DFT results

monoclinic BiSn3Se4Br (Cm) was studied in r²SCAN+rVV10, where its volumetric mass density equals 5.95 g/cc, its energy relative to competing phases equals 55 meV/atom and its atomization energy per atom equals 3.28 eV atom⁻¹.

silicon-I was studied in vdW-DF-cx, where its calculated band gap E_g equals 0.57 eV. In the lab, it shows a band gap of 1.12 eV (adamantine, 300 K).

Within r²SCAN+rVV10 with independent particles and HSE06's gap, where absorption reaches 1 per μm, monoclinic CsLu6SbS11 (Pm) (gap: HSE06, wavelength: 589, thickness: 500) (remark: by direct transitions alone, 0.09 eV above the indirect gap) is found to have a photon energy at α = 1 × 10⁴ cm⁻¹ of 2.24 eV.

Si2GeSn (Fmm2) was studied in GGA-PBE, where its mean atomic volume equals 26.3 Å³/atom.

Within PBE0, tetragonal SrLa2Ga2O7 (I4mm) is found to have a mean atomic volume of 12.6 Å³/atom.

tetragonal NbAlC (P4/nmm) was studied in SevenNet-0 (machine-learned potential) (remark: doubtful: the cell is unstable against strain in DFT), where its C44 equals 37.41 GPa, its ν_H equals 0.338, its polycrystalline longitudinal sound velocity equals 6.443 km/s, its speed of sound (shear waves, polycrystal) equals 3.186 km/s and its elastic-constant Debye temperature T_D equals 453.9 K.

Within HSE06 hybrid DFT, rhombohedral LiAcTeF2 (R3m) is found to have an E_f of -3.02 eV atom⁻¹.

Within GGA-PBEsol, cubic ReO3 (Pm-3m) (at 10 GPa) is found to have a lowest optical phonon frequency at Γ (imaginary shown as negative) of 367.8 cm^-1.